According to PET-MAD-S 1.6+D3(BJ) (machine-learned potential), hexagonal stannic oxide (P6_222, #180) has a cell volume (Z = 3) of 201.3 Å³ and a volume per atom of 22.37 Å³.